Computed values

## Y6As5Bi (space group C2/m)
PET-OMAD-S (machine-learned potential) results
volume of the conventional unit cell (Z = 2): 594.9 Å³